Simulation summary

When the (001) surface of Ni7AlP (Pmmm) is calculated with RPBE (remark: on (001), next to Ni), the final-state energy EFS for N2 dissociation (adjacent fragments, RPBE) is 0.34 eV.